Compound, Space group, Case, Method, Result, observed
GaScAl2N4, R-3m, -, PET-MAD-S 1.6 (machine-learned potential), bulk modulus B0 240 GPa, -
(001) delta-hafnium nitride surface, -, d_slab = 13.6 Å, rev-vdW-DF2, theoretical band gap 0.0 eV, "bulk HfN (Fm-3m): band gap 0 eV (a metal, no gap)"